At the rigid-ion Morse (force field) level, Sr3CaO4 (Pm-3m) shows an enthalpy of mixing ΔH_mix from the Fm-3m end members SrO and CaO of 39.70 meV/atom.

According to PBE+D3, ordered Sr0.5Ca0.5O (P4/mmm, no. 123) (remark: doubtful: it includes the strain energy of another functional's geometry) has an enthalpy of mixing ΔH_mix from the Fm-3m end members SrO and CaO of 51.06 meV/atom.